{"formula": "Pb4MgSe4S", "sg": "#71", "xc": "PBEsol", "unit-cell volume (20 atoms) [Å³]": 529.0}
{"formula": "Sc2C", "sg": "P-3m1", "xc": "HSE06+D3", "unit-cell volume [Å³]": 51.48, "number of formula units Z": 1}
{"formula": "SnInCo2Fe8", "sg": "#139", "xc": "PBEsol", "unit-cell volume (24 atoms) [Å³]": 295.5}
{"formula": "InBBi2", "sg": "R3m", "xc": "LDA", "unit-cell volume (hexagonal axes, 12 atoms) [Å³]": 315.8}
{"formula": "MoMn2O6", "sg": "#62", "xc": "r2SCAN+U", "unit-cell volume [Å³]": 401.4, "number of atoms in the cell": 36}
{"formula": "AlB3As4", "sg": "#215", "xc": "PET-OMAD-S (machine-learned potential)", "unit-cell volume (Z = 1) [Å³]": 127.2}
{"formula": "Au2Mg2Sr2Si3Ge", "sg": "#5", "xc": "r2SCAN+SOC", "unit-cell volume [Å³]": 413.2, "number of atoms in the cell": 20}
{"formula": "Mg3Se2S", "sg": "P-3m1", "xc": "r2SCAN+rVV10", "unit-cell volume (Z = 1) [Å³]": 116.0}
{"formula": "zinc-blende BSb", "xc": "PBE+D3", "unit-cell volume (8 atoms) [Å³]": 142.3, "volume per atom [Å³]": 17.79}
{"formula": "Ga3Li7C18", "sg": "#156", "xc": "r2SCAN+rVV10", "unit-cell volume (56 atoms) [Å³]": 564.5, "volume per atom [Å³]": 10.08}
{"formula": "Ga3CuTi12", "sg": "#123", "xc": "r2SCAN", "unit-cell volume [Å³]": 256.5, "number of atoms in the cell": 16, "volume per atom [Å³]": 16.03}
{"formula": "MnSeO3", "sg": "Pnma", "xc": "r2SCAN", "unit-cell volume [Å³]": 246.0, "number of formula units Z": 4}